Computed values

the TiC (110) (rock salt structure)–CuZn (110) interface was studied in r²SCAN+rVV10, where its spacing equals 1.86 Å.

the HfSi (210) (FeB structure)–Ca (001) interface was studied in r²SCAN+rVV10, where its spacing equals 2.31 Å.

Within r²SCAN+rVV10, 1L Bi₂Se₃/TaN (100) (remark: the sheet didn't stay whole) is found to have a spacing of 2.57 Å, a work function of the contact of 3.15 eV and a change of vacuum level on adding the sheet of 1.73 eV.

the OsO₂ (110) (rutile structure)–Ga (010) interface was studied in r²SCAN+rVV10, where its spacing equals 1.36 Å.

Ca(111) on ZrO2(001) (tetragonal zirconia structure) was studied in r²SCAN+rVV10, where its spacing equals 1.83 Å.

Within r²SCAN+rVV10, the GaPO₄ (011̄2) (berlinite structure)–Ni (001) interface is found to have a spacing of 1.49 Å.

the Mo₂N (101) (anti-anatase structure)–TiAl (101) interface was studied in r²SCAN+rVV10, where its spacing equals 1.15 Å.

Within r²SCAN+rVV10, the ZrSiO₄ (100) (zircon structure)–Ir (001) interface is found to have a spacing of 1.92 Å.

Within r²SCAN+rVV10, the MgWO₄ (010) (wolframite structure)–Pt (001) interface is found to have a spacing of 2.23 Å.

Within r²SCAN+rVV10, the HfSiO₄ (100) (zircon structure)–Sn (100) interface is found to have a spacing of 2.18 Å.

the Ta₂O₅ (100) (B-type pentoxide structure)–Au (111) interface was studied in r²SCAN+rVV10, where its spacing equals 2.52 Å.

the VC (110) (rock salt structure)–K (110) interface was studied in r²SCAN+rVV10, where its spacing equals 2.38 Å.

the In₂O₃ (112̄0) (corundum structure)–Pt (001) interface was studied in r²SCAN+rVV10, where its spacing equals 1.34 Å.

Within r²SCAN+rVV10, the ZrO2-terminated BaZrO₃ (001) (cubic perovskite structure)–Cr (110) interface is found to have a spacing of 1.63 Å.

Within r²SCAN+rVV10, Ag(111) on SnO(001) (litharge structure) is found to have a spacing of 2.55 Å.

Within r²SCAN+rVV10, the HfO₂ (1̄11) (baddeleyite structure)–Pd (111) interface is found to have a spacing of 1.65 Å.

the Ga₂O₃ (010) (β-gallia structure)–Re (0001) interface was studied in r²SCAN+rVV10, where its spacing equals 1.45 Å.

Ni(001) on LiAlO2(100) (γ-LiAlO2 structure) was studied in r²SCAN+rVV10, where its spacing equals 1.87 Å.

the BaO-terminated BaTiO₃ (001) (cubic perovskite structure)–Ag (111) interface was studied in r²SCAN+rVV10, where its spacing equals 3.20 Å.

Co(0001) on PdSi(011) (MnP structure) was studied in r²SCAN+rVV10, where its spacing equals 1.71 Å.

the LaInO₃ (100) (orthorhombic perovskite structure)–Ru (0001) interface was studied in r²SCAN+rVV10, where its spacing equals 1.48 Å.